cubic Ba₃Bi₄O₁₂ (Im3̄m) was studied in r²SCAN, where its Re ε_r at 633 nm wavelength equals 1.9 and its imaginary permittivity ε″ at 633 nm equals 1.3. Within r²SCAN, Nb2RuIr5 (Pbam) is found to have a Re ε_r at 633 nm wavelength of 18 and an imaginary permittivity ε″ at 633 nm of 41. rhombohedral Sc₈PSe₄S₃ (R3̄m) was studied in r²SCAN, where its Re ε_r at 633 nm wavelength equals -3.8 and its imaginary permittivity ε″ at 633 nm equals 5.5. tetragonal TiCrAl₆ (P4/mmm) was studied in r²SCAN, where its Re ε_r at 633 nm wavelength equals 3.4 and its imaginary permittivity ε″ at 633 nm equals 28. tetragonal Sr₂Ga₃Al₄Si (P4̄m2) was studied in r²SCAN, where its Re ε_r at 633 nm wavelength equals 9.6 and its imaginary permittivity ε″ at 633 nm equals 28. Within r²SCAN, monoclinic Zr₄BTe₄ (C2/m) is found to have a Re ε_r at 633 nm wavelength of 12 and an imaginary permittivity ε″ at 633 nm of 13. Within r²SCAN, orthorhombic V₄W₃Mo (Pmmm) is found to have a Re ε_r at 633 nm wavelength of 0.94 and an imaginary permittivity ε″ at 633 nm of 26. tetragonal LaMgZnGe₂ (I4̄m2) was studied in r²SCAN, where its Re ε_r at 633 nm wavelength equals 4.3 and its imaginary permittivity ε″ at 633 nm equals 24.